Simulation summary

| formula | symmetry | system | method | remark | result | experimental value |
|---|---|---|---|---|---|---|
| Y$_{3}$ONS$_{2}$ | C2/m, monoclinic | - | r2SCAN | - | mean on site force constant (Y) 198 N/m; mean on site force constant (O) 169 N/m; mean on site force constant (N) 207 N/m; mean on site force constant (S) 107 N/m | - |
| Na$_{6}$MnS$_{4}$ | P6$_{3}$mc, hexagonal | - | r2SCAN | - | net moment 0.00 μB/atom | - |
| Y4RuPd2 | R-3m | - | r2SCAN | - | interband ε2 (0.5 eV) 61; interband ε2 (0.75 eV) 54; interband ε2 (1 eV) 35; interband ε2 (1.25 eV) 22; interband ε2 (1.5 eV) 18; interband ε2 (2 eV) 10 | - |
| Sc$_{4}$SiSb | P2$_{1}$/m, monoclinic | - | r2SCAN | - | electrons per atom (filled shells, Sb 5p) 4.0; band centre from the Fermi level (filled shells, Sb 5p) -3.47 eV | - |
| CaLa4Ru | P21/m | - | r2SCAN | - | net moment 0.05 μB/atom | - |
| YBi$_{6}$S$_{4}$ | R-3m, rhombohedral | - | r2SCAN | - | density 7.28 g/cm³; energy above competing phases 149 meV/atom; cohesive energy 3.25 eV/atom; states at Fermi level 0.44 per eV per atom | - |
| 4BS (Pb$_{5}$SO$_{8}$) | - | biaxially strained by +2% in the (001) plane | PBEsol | without LO-TO splitting | top optical phonon 1058 cm-1 | - |
| nickel (0001) surface | P6$_{3}$/mmc, hexagonal | outermost layer Ni, subsurface Ni | r2SCAN | - | work function 4.87 eV | Ni (Fm-3m): work function = 5 eV (approximate value, photoelectric) |